## NbVMo₂ (F-43m)
DFT-PBEsol results
conventional cell volume (Z = 4): 243.1 Å³

## Y₂N₃ (P-3m1)
DFT-PBEsol results
unit cell volume: 69.58 Å³
number of atoms in the cell: 5

## forsterite (dimagnesium silicate) (Pnma)
DFT (r2SCAN) results
unit cell volume (Z = 4): 287.6 Å³
volume per atom: 10.27 Å³

## BeAg2PbSe4 (I-4)
DFT-PBEsol results
unit-cell volume: 392.8 Å³
number of atoms in the cell: 16

## Pb2TeBr2 (R-3m)
DFT (LDA) results
volume of the unit cell (hexagonal axes, 15 atoms): 487.7 Å³
volume per atom: 32.52 Å³

## Zr₂Mn₃Al₉ (Cmcm)
DFT (r2SCAN) results
cell volume V: 889.3 Å³
number of atoms in the cell: 56

## SiGe₃O₈ (Cmmm)
rigid-ion Morse (force field) results
conventional cell volume: 219.4 Å³
number of formula units Z: 2

## Pt₄Si₃Ge (R3m)
MS-PBEl results
unit-cell volume (hexagonal axes): 359.9 Å³
number of formula units Z: 3

## Zr2Ru4SnGe (P4/mmm)
r2SCAN+rVV10 results
volume of the unit cell: 126.5 Å³
number of atoms in the cell: 8
volume per atom: 15.81 Å³

## ordered Mg₀.₅Cd₀.₅Se (P3m1)
MACE-MPA-0+D3(BJ) (machine-learned potential) results
unit cell volume (4 atoms): 110.2 Å³

## NbW (Cmmm)
DFT (r2SCAN) results
unit cell volume: 67.05 Å³
number of atoms in the cell: 4

## Nb₄CN₂ (I-4m2)
DFT (r2SCAN) results
unit cell volume: 169.9 Å³
number of formula units Z: 2

## LaPtSn₂ (Immm)
DFT (r2SCAN) results
conventional cell volume: 798.1 Å³
number of atoms in the cell: 32

## InAl₂N₃ (Imm2)
DFT-PBEsol results
unit cell volume: 143.0 Å³
number of atoms in the cell: 12

## V8Ru (I4/mmm)
MACE-MPA-0 (machine-learned potential) results
unit cell volume (18 atoms): 241.3 Å³
volume per atom: 13.40 Å³

## GdSeAt (Pmmn)
r2SCAN+rVV10 results
volume of the conventional unit cell: 225.4 Å³
number of formula units Z: 2

## MgGa₂SnN₄ (Fmm2)
DFT-PBEsol results
volume of the conventional unit cell: 402.2 Å³
number of formula units Z: 4

## Cs₃SnBi₃ (P1)
DFT (r2SCAN) results
unit cell volume: 338.9 Å³
number of atoms in the cell: 7

## ordered In₀.₅Ga₀.₅Te₀.₅S₂.₅ (P1)
PET-OMAD-S (machine-learned potential) results
conventional cell volume: 215.6 Å³
number of atoms in the cell: 8

## MgHfZn6 (P4/mmm)
PET-OMat-S (machine-learned potential) results
cell volume: 131.6 Å³
number of formula units Z: 1
volume per atom: 16.45 Å³

## AgCuAuSn (Pmmm)
SG4 results
volume of the conventional unit cell (Z = 1): 67.40 Å³

## Zr₂PtNi (P2₁/m)
MACE-MPA-0 (machine-learned potential) results
unit cell volume: 145.5 Å³
number of atoms in the cell: 8
volume per atom: 18.19 Å³

## Ca₂ScRu₂ (I4/mmm)
DFT (r2SCAN) results
unit-cell volume: 221.5 Å³
number of atoms in the cell: 10
volume per atom: 22.15 Å³

## CaAg₂Ga (R-3m)
MACE-MPA-0 (machine-learned potential) results
unit-cell volume (hexagonal axes): 262.5 Å³
number of atoms in the cell: 12

## LaZn₂Ga₂ (I4/mmm)
DFT (r2SCAN) results
unit-cell volume: 194.7 Å³
number of formula units Z: 2
volume per atom: 19.47 Å³

## TiSiO₄ (titanium orthosilicate) (I4₁/a)
DFT (r2SCAN) results
unit cell volume: 212.6 Å³
number of atoms in the cell: 24

## PbCd5S6 (R3)
DFT (r2SCAN) results
cell volume (hexagonal axes, Z = 3): 962.6 Å³
volume per atom: 26.74 Å³

## Ba₂CaZn₃ (Cmmm)
DFT (r2SCAN) results
volume of the unit cell (Z = 4): 732.0 Å³

## L21 NdAg₂In
DFT (r2SCAN) results
unit-cell volume: 355.8 Å³
number of atoms in the cell: 16
volume per atom: 22.24 Å³

## AgPdO2 (Pmmm)
DFT (r2SCAN) results
volume of the unit cell (Z = 1): 54.52 Å³

## infinite-layer CaFeO₂ (P4/mmm)
PET-OMat-S (machine-learned potential) results
volume of the conventional unit cell (4 atoms): 51.20 Å³

## CaLa2PtN (P4/mmm)
hybrid DFT (HSE06) results
cell volume V: 118.1 Å³
number of atoms in the cell: 5
volume per atom: 23.61 Å³